First-principles data

rhombohedral Tl<sub>2</sub>HgNpBr<sub>6</sub> (R3) | r²SCAN+rVV10 | net spin moment 0.30 μ_B/atom
Cu2InGaTe2Se2 (C2) | r²SCAN+rVV10 | energy above hull (E<sub>hull</sub>) 34 meV/atom | cohesive energy 3.46 eV per atom | ρ 5.89 g/cm^3 | formation energy with SOC -0.408 eV per atom